monoclinic Y$_{4}$MgS$_{7}$ [Cm, monoclinic] was studied in r2SCAN, where its yttrium 4d occupation number per atom equals 1.7, its sulfur 3p occupation number per atom equals 4.9 and its S 3p-band center vs. VBM (occupied states) equals -2.22 eV. orthorhombic Gd$_{2}$Co$_{2}$Al [Immm, orthorhombic] was studied in r2SCAN, where its ΔE$_{f}$ equals -0.23 eV atom⁻¹. Within PBEsol, orthorhombic VCo$_{5}$ [Cmmm, orthorhombic] (remark: doubtful) is found to have a ΔE$_{f}$ of -0.09 eV atom⁻¹. La4RuAu [C2/c] was studied in r2SCAN, where its 5d-projected local density of states at the Fermi level per eV per lanthanum atom equals 0.99, its 4f-projected local density of states at the Fermi level per eV per lanthanum atom equals 0.10, its 4d-projected local density of states at the Fermi level per eV per ruthenium atom equals 0.42 and its 5d-projected local density of states at the Fermi level per eV per gold atom equals 0.087. Within r2SCAN, monoclinic Li$_{3}$YBi$_{2}$Se$_{6}$ [C2/m, monoclinic] is found to have an effective electron mass at 3° to the ab-plane normal of 3.2 m0 and an electron effective mass perpendicular to that direction of 0.32 m0. trigonal Ga$_{3}$AlTeSe$_{3}$ [P3m1, trigonal] (+1.5% biaxial strain parallel to (0001), zero out-of-plane strain) was studied in HSE06+D3, where its calculated lowest direct bandgap equals 1.116 eV, its strain energy equals 3.730 meV per atom and its average in-plane stress (tensile positive) equals 1.603 GPa. Within r2SCAN, the (001) surface of CrB-type ScSi [Cmcm] (ending in ScSi over ScSi) is found to have a vacuum work function of 3.67 eV. the orthorhombic MoFe$_{2}$B$_{4}$(001) surface [Immm, orthorhombic] (12.5 Å thick) was studied in PBEsol, where its magnetic moment equals 0.32 μB per atom. Within r2SCAN, trigonal BiPtAlO$_{6}$ [P$\bar{3}$1c, trigonal] is found to have a spectral position of the reflectivity minimum of 490 nm and a reflectivity at the dip wavelength of 16 %. InTe [C2/m] was studied in r2SCAN+rVV10, where its E$_{vac}$ − E$_{CBM}$ (monolayer) equals 3.52 eV, its monolayer thickness between outermost atomic centers equals 6.11 Å, its d$_{interlayer}$ (bulk) equals 7.70 Å and its d$_{min}$ (interlayer, atom to atom) equals 3.91 Å. hexagonal MnAs(10$\bar{1}$0) on tetragonal MgSiAs$_{2}$(100) was studied in r2SCAN+rVV10 with HSE06 band edges (remark: this method failed a lab check: a barrier's change between two metals on one substrate), where its n-SBH equals 0.97 eV and its p-SBH equals 0.78 eV. cubic SrCu$_{3}$Hf$_{4}$O$_{12}$ [Im$\bar{3}$, cubic] (double counting: following, bands: r2scan, kelvin: 600) was studied in r2SCAN+DMFT at 600 K, where its minimum of the magnetic-ion character at the VBM and at the CBM (DMFT, 0 if gapless or if the gap is set by a wide band) equals 38 %. Cs4Hf2OF12 [P1] was studied in r2SCAN+rVV10, where its ΔE$_{f}$ equals -3.42 eV atom⁻¹. Within PBEsol, rhombohedral MgSnCu$_{3}$Ag [R3m, rhombohedral] is found to have a lowest zone-center optical phonon frequency (negative if imaginary) of 25.01 1/cm. Within LDA, trigonal manganese(II) selenide [P$\bar{3}$m1, trigonal] (remark: not the ground state) is found to have a density of states within about 0.2 eV of the Fermi energy of 0.807 states/eV per atom, a Fermi velocity averaged over the Fermi surface of 2.915 10⁵ m/s, a DOS spin polarization near E$_{F}$ of 31.81 % and a highest spin magnetic moment among all atomic sites of 2.158 μB. tetragonal La$_{2}$Pd$_{4}$CuGa$_{3}$ [P$\bar{4}$m2, tetragonal] was studied in r2SCAN, where its calculated energy gap equals 0.00 eV. Within r2SCAN, orthorhombic Ta$_{2}$NbRh [Ama2, orthorhombic] is found to have an optical dielectric constant (real part, 633 nm) of -4.0 and an absorptive part ε$_{2}$ of the complex permittivity for 633 nm light of 38. Within r2SCAN, Y2AgAu [Fm-3m] is found to have an unscreened Drude ħω_p of 4.50 eV, a lowest volume plasmon energy E$_{p}$ of 11.72 eV, a plasmonic figure of merit −ε′/ε″ at 633 nm of 0.64, an α$_{s}$ (opaque sample) of 39 %, a visible light transmittance of a 10 nm film of 57 % and an interband ε$_{2}$ averaged over 800–2500 nm of 28. monoclinic Ni$_{5}$Ga [C2/m, monoclinic] was studied in r2SCAN, where its EFG V$_{zz}$ (Ga) equals -0.74 ×10²¹ V/m², its η$_{Q}$(Ga) equals 0.36, its Ga quadrupolar coupling magnitude equals 3.04 MHz and its highest Ga NQR frequency equals 1.55 MHz. orthorhombic CoAg$_{7}$ [Fmmm, orthorhombic] was studied in HSE06, where its calculated energy gap equals 0.00 eV. orthorhombic La$_{3}$Al$_{3}$Ge$_{2}$ [Cmcm, orthorhombic] was studied in r2SCAN, where its modulus of rigidity (G) equals 43.7 GPa, its modulus of elasticity in tension equals 108 GPa, its Poisson's ratio ν equals 0.23, its crystallographic density D$_{x}$ equals 5.23 g/cm3, its hydrostatic bulk modulus equals 67.2 GPa and its universal elastic anisotropy index equals 0.22. InS [P63/mmc] was studied in r2SCAN+rVV10, where its averaged In self-IFC equals 141 N/m and its averaged S self-IFC equals 126 N/m. Within r2SCAN, tetragonal Hf$_{2}$TaVN$_{2}$ [P4mm, tetragonal] is found to have a modulus of rigidity (G) of 142 GPa and a modulus of elasticity in tension of 358 GPa. Within r2SCAN+SOC, Li2MgGeSe3S [P1] is found to have a volume of 23.5 Å³/atom.